DFT results

When monoclinic Ag2MgMnO4 (P2/m) is calculated with r2SCAN+U, the vibrational entropy (50 K) is 13.6 J/(mol K), the vibrational entropy (100 K) is 43.2 J/(mol K), the vibrational entropy (200 K) is 105.6 J/(mol K), the vibrational entropy (298 K) is 160.8 J/(mol K), the vibrational entropy (600 K) is 280.8 J/(mol K) and the vibrational entropy (1000 K) is 378.4 J/(mol K).

We ran r2SCAN meta-GGA on tetragonal CaClCuO3Sm (P4/nmm) and found that its vibrational entropy (50 K) is 11.9 J/(mol K), its vibrational entropy (100 K) is 47.6 J/(mol K), its vibrational entropy (200 K) is 119.0 J/(mol K), its vibrational entropy (298 K) is 175.0 J/(mol K), its vibrational entropy (600 K) is 286.3 J/(mol K) and its vibrational entropy (1000 K) is 373.1 J/(mol K).

When cubic Cu2O4Zn (Fd-3m) is calculated with r2SCAN meta-GGA, the vibrational entropy (50 K) is 4.9 J/(mol K), the vibrational entropy (100 K) is 23.1 J/(mol K), the vibrational entropy (200 K) is 73.5 J/(mol K), the vibrational entropy (298 K) is 121.1 J/(mol K), the vibrational entropy (600 K) is 226.1 J/(mol K) and the vibrational entropy (1000 K) is 310.8 J/(mol K).

When monoclinic AlC4N2H4Br3 (C2/c) is calculated with r2SCAN+rVV10, the vibrational entropy (50 K) is 43 J/(mol K), the vibrational entropy (100 K) is 98 J/(mol K), the vibrational entropy (200 K) is 182 J/(mol K), the vibrational entropy (298 K) is 245 J/(mol K), the vibrational entropy (600 K) is 393 J/(mol K) and the vibrational entropy (1000 K) is 531 J/(mol K).